{"formula": "VSe2 contact to ML PtSe2", "xc": "r²SCAN+rVV10", "work of separation without relaxation [J m⁻²]": 0.292, "interlayer distance [Å]": 3.344, "WF of the contact [eV]": 5.209, "shift of the vacuum level caused by the 2D overlayer [eV]": -0.083}
{"formula": "Cu3Au(111) contact to ML GeS", "xc": "r²SCAN+rVV10", "work of separation without relaxation [J m⁻²]": 1.004, "interlayer distance [Å]": 2.357, "WF of the contact [eV]": 4.955, "shift of the vacuum level caused by the 2D overlayer [eV]": -0.593}
{"formula": "monolayer MoSi2N4 on Pb(100)", "xc": "r²SCAN+rVV10", "work of separation without relaxation [J m⁻²]": 0.291, "interlayer distance [Å]": 3.56, "WF of the contact [eV]": 3.92, "shift of the vacuum level caused by the 2D overlayer [eV]": -0.252}
{"formula": "TiTe2 contact to ML PdS2", "xc": "r²SCAN+rVV10", "work of separation without relaxation [J m⁻²]": 0.276, "interlayer distance [Å]": 3.288, "WF of the contact [eV]": 5.024, "shift of the vacuum level caused by the 2D overlayer [eV]": -0.033}
{"formula": "Mg(0001) contact to ML PtS2", "xc": "r²SCAN+rVV10", "remark": "the sheet didn't stay whole", "work of separation without relaxation [J m⁻²]": 1.32, "interlayer distance [Å]": 2.10, "WF of the contact [eV]": 3.74}
{"formula": "Co(10-10) contact to ML MoSSe (S side down)", "xc": "r²SCAN+rVV10", "work of separation without relaxation [J m⁻²]": 1.375, "interlayer distance [Å]": 1.947, "WF of the contact [eV]": 4.804, "shift of the vacuum level caused by the 2D overlayer [eV]": -0.600}
{"formula": "monolayer PtTe2 on TiSe2", "xc": "r²SCAN+rVV10", "work of separation without relaxation [J m⁻²]": 0.288, "interlayer distance [Å]": 3.40, "WF of the contact [eV]": 5.52, "shift of the vacuum level caused by the 2D overlayer [eV]": -0.631}
{"formula": "monolayer GaS on Pt(111)", "xc": "r²SCAN+rVV10", "work of separation without relaxation [J m⁻²]": 0.783, "interlayer distance [Å]": 2.40, "WF of the contact [eV]": 5.88, "shift of the vacuum level caused by the 2D overlayer [eV]": -1.25}